- La2Se3 (R-3c): r2SCAN+rVV10 E_hull 110 meV atom⁻¹, atomization energy per atom 5.56 eV/atom, mass density 5.15 g/cm3; vs experiment: La2Se3 (I-43d): cohesive energy = 5.11 eV per atom (heats of formation); La2Se3 (cubic, I-43d): density = 6.15 g/cm³ (theoretical density)
- GaSnICl4 (C2/m): r2SCAN+rVV10 E_hull 31 meV atom⁻¹, atomization energy per atom 3.03 eV/atom, mass density 3.20 g/cm3, spin-orbit-corrected formation energy per atom -1.136 eV/atom
- radium lead selenide (RaPbSe₂) (Pmm2, no. 25): r2SCAN+rVV10 E_hull 51 meV atom⁻¹, atomization energy per atom 3.95 eV/atom, mass density 6.97 g/cm3, spin-orbit-corrected formation energy per atom -1.364 eV/atom
- KRaAmWO6 (F-43m): DFT (r2SCAN) E_hull 19 meV atom⁻¹, atomization energy per atom 5.72 eV/atom, mass density 8.48 g/cm3, spin-orbit-corrected formation energy per atom -2.774 eV/atom
- Rb2SiF6 (Fm-3m): DFT (r2SCAN) E_hull 0.0 meV atom⁻¹, atomization energy per atom 4.69 eV/atom, mass density 3.50 g/cm3; vs experiment: density = 3.3383 g/cm³ (293 K)
- strontium tungsten nitride (Sr₃W₅N₁₂) (Ia3̄d, no. 230): DFT (r2SCAN) E_hull 6 meV atom⁻¹, atomization energy per atom 5.93 eV/atom, mass density 8.06 g/cm3, spin-orbit-corrected formation energy per atom -0.777 eV/atom
- cesium thallium tin bromide (CsTlSnBr₆) (P312, no. 149): r2SCAN+rVV10 E_hull 123 meV atom⁻¹, atomization energy per atom 2.78 eV/atom, mass density 4.11 g/cm3, spin-orbit-corrected formation energy per atom -1.032 eV/atom
- LiHF (Fmmm, no. 69): r2SCAN+rVV10 E_hull 58 meV atom⁻¹, atomization energy per atom 3.69 eV/atom, mass density 1.79 g/cm3
- GaSbO3 (Cc): DFT (r2SCAN) E_hull 67 meV atom⁻¹, atomization energy per atom 4.46 eV/atom, mass density 5.37 g/cm3, spin-orbit-corrected formation energy per atom -1.673 eV/atom
- francium copper titanium sulfide (Fr₂Cu₂TiS₄) (P4₂/mcm, no. 132): r2SCAN+rVV10 E_hull 0.0 meV atom⁻¹, mass density 5.54 g/cm3, spin-orbit-corrected formation energy per atom -1.232 eV/atom
- Fe6OF11 (P1): r2SCAN+U E_hull 23 meV atom⁻¹, mass density 4.30 g/cm3
- Pa2VO6 (Pnnm): DFT (r2SCAN) E_hull 80 meV atom⁻¹, atomization energy per atom 7.29 eV/atom, mass density 7.50 g/cm3, spin-orbit-corrected formation energy per atom -3.485 eV/atom